DFT (r2SCAN) gives PaMnSi [#62] an average vacancy-set energy of 2.18 eV.